Computed values

## ThTe [Pm-3m]
r2SCAN+rVV10, harmonic, at constant volume results
harmonic heat capacity at 298 K by r2SCAN: 48.8 J/(mol K)